First-principles data

formula  symmetry  system  functional  half the trace of the surface stress tensor (tensile positive) [N/m]
NbNiB2  Pnma  (101) surface, ending in 2 Ni over 2 B  DFT (r2SCAN)  3.0
orthorhombic AgPSe(010) slab  Pnma  AgPSe termination above AgPSe  DFT (r2SCAN)  0.4
monoclinic TiW(001) slab  P2$_{1}$/m  Ti$_{3}$W termination above 4 W  DFT (r2SCAN)  1.1
Sr3Cu2Ga4  C2/m  (100) surface, ending in half a plane of Sr over Ga  DFT (r2SCAN)  0.5
trigonal La$_{9}$Al$_{3}$O$_{2}$(10-10) slab  P-3m1  half a layer of LaAl termination above 2 La  DFT (r2SCAN)  1.0
triclinic Sr$_{2}$P$_{4}$O$_{12}$·6H$_{2}$O(010) slab  P-1  2 H termination above H and O  DFT (r2SCAN)  0.4
rhombohedral LaNi$_{3}$Al$_{9}$(01-12) slab  R32  half a layer of Al termination above Al  DFT (r2SCAN)  1.3
tetragonal Zr$_{6}$CON(100) slab  P4$_{2}$nm  3 Zr termination above CON  DFT (r2SCAN)  4.6
monoclinic UCr$_{5}$P$_{3}$(10-1) slab  P2$_{1}$/m  U termination above 2 Cr  DFT (r2SCAN)  -0.2
Y2Hf2N3  C2/m  (100) surface, ending in half a plane of N over Y  DFT (r2SCAN)  -0.9
Mn3(PO4)2  P21/c  (011) surface, ending in half a plane of O over Mn, half a plane of O and P  r2SCAN+U  0.5
tetragonal Pt$_{5}$InSi(100) slab  P4/mmm  half a layer of Pt$_{2}$In termination above Pt$_{3}$Si  DFT (r2SCAN)  1.9
triclinic Ni$_{3}$Mo$_{2}$O$_{8}$(SeO$_{3}$)  P-1  (001) face, O termination above 2 O  r2SCAN+U  1.2
rhombohedral CdAlAsSe(11-20) slab  R3m  CdAlAsSe termination above CdAlAsSe  r2SCAN+rVV10  0.6
Ti5Ge4  Pnma  (100) surface, ending in 2 Ti over Ge  DFT (r2SCAN)  0.8
tetragonal YNbO$_{4}$(101) slab  I4$_{1}$/a  YO termination above O, O, Nb, O, O, Nb, O, O, YO and O  DFT (r2SCAN)  1.8